Simulation summary

r2SCAN+rVV10 predicts that monoclinic BiCa₂Cl₈K (P2/m) has a minimum calcium–chlorine bond distance d_min of 2.69 angstrom, a minimum bismuth–chlorine bond distance d_min of 2.70 angstrom and a minimum potassium–chlorine bond distance d_min of 2.95 angstrom.